Computed values

CsSi(P2O7)F (P21), absolute temperature 300 K | r²SCAN | cubic anharmonicity of the forces at classical thermal amplitudes as a percentage of the harmonic term: 12 | 100 × τ_4ph⁻¹/τ_total⁻¹ for heat-carrying modes: 16 | off-diagonal contribution to lattice thermal conductivity in percent: 14
Ba8V7O22 (C2/m), absolute temperature 600 K | r2SCAN+U | cubic anharmonicity of the forces at classical thermal amplitudes as a percentage of the harmonic term: 24 | 100 × τ_4ph⁻¹/τ_total⁻¹ for heat-carrying modes: 24 | off-diagonal contribution to lattice thermal conductivity in percent: 54
Mg4ZnO5 (C2/m), at 600 K | r²SCAN | cubic anharmonicity of the forces at classical thermal amplitudes as a percentage of the harmonic term: 19 | 100 × τ_4ph⁻¹/τ_total⁻¹ for heat-carrying modes: 17 | off-diagonal contribution to lattice thermal conductivity in percent: 14
RuP2O7 (P-1), absolute temperature 300 K | r²SCAN | cubic anharmonicity of the forces at classical thermal amplitudes as a percentage of the harmonic term: 13 | 100 × τ_4ph⁻¹/τ_total⁻¹ for heat-carrying modes: 16 | off-diagonal contribution to lattice thermal conductivity in percent: 4
GaCrSe3 (Pnma), absolute temperature 300 K | r²SCAN | cubic anharmonicity of the forces at classical thermal amplitudes as a percentage of the harmonic term: 17 | 100 × τ_4ph⁻¹/τ_total⁻¹ for heat-carrying modes: 5 | off-diagonal contribution to lattice thermal conductivity in percent: 1
β-lanthanum scandium borate (R32), absolute temperature 600 K | r²SCAN | cubic anharmonicity of the forces at classical thermal amplitudes as a percentage of the harmonic term: 18 | 100 × τ_4ph⁻¹/τ_total⁻¹ for heat-carrying modes: 35 | off-diagonal contribution to lattice thermal conductivity in percent: 52
Zn2MoO4(SeO3) (P21), absolute temperature 300 K | r²SCAN | cubic anharmonicity of the forces at classical thermal amplitudes as a percentage of the harmonic term: 15 | 100 × τ_4ph⁻¹/τ_total⁻¹ for heat-carrying modes: 23 | off-diagonal contribution to lattice thermal conductivity in percent: 32
MnPt3O8 (R-3m), absolute temperature 300 K | r2SCAN+rVV10 | cubic anharmonicity of the forces at classical thermal amplitudes as a percentage of the harmonic term: 12 | 100 × τ_4ph⁻¹/τ_total⁻¹ for heat-carrying modes: 3 | off-diagonal contribution to lattice thermal conductivity in percent: 0.00